r2SCAN gives LiGaRh₄O₈ in No. 216 a heat capacity at constant volume (50 K) of 21 J/(mol K), a heat capacity at constant volume (100 K) of 76 J/(mol K), a heat capacity at constant volume (200 K) of 186 J/(mol K), a heat capacity at constant volume (298 K) of 253 J/(mol K), a heat capacity at constant volume (600 K) of 321 J/(mol K) and a heat capacity at constant volume (1000 K) of 339 J/(mol K).
r2SCAN predicts that CsAsF₄ in No. 4 has a heat capacity at constant volume (50 K) of 57.6 J/(mol K), a heat capacity at constant volume (100 K) of 85.2 J/(mol K), a heat capacity at constant volume (200 K) of 116.4 J/(mol K), a heat capacity at constant volume (298 K) of 130.8 J/(mol K), a heat capacity at constant volume (600 K) of 144.0 J/(mol K) and a heat capacity at constant volume (1000 K) of 147.6 J/(mol K).
r2SCAN gives K2Nb3O5Cl7 in C2/c a heat capacity at constant volume (50 K) of 129 J/(mol K), a heat capacity at constant volume (100 K) of 231 J/(mol K), a heat capacity at constant volume (200 K) of 328 J/(mol K), a heat capacity at constant volume (298 K) of 367 J/(mol K), a heat capacity at constant volume (600 K) of 406 J/(mol K) and a heat capacity at constant volume (1000 K) of 416 J/(mol K).
r²SCAN+U predicts that perovskite NaFeF₃ has a heat capacity at constant volume (50 K) of 22.5 J/(mol K), a heat capacity at constant volume (100 K) of 59.0 J/(mol K), a heat capacity at constant volume (200 K) of 97.0 J/(mol K), a heat capacity at constant volume (298 K) of 110.0 J/(mol K), a heat capacity at constant volume (600 K) of 121.0 J/(mol K) and a heat capacity at constant volume (1000 K) of 123.5 J/(mol K).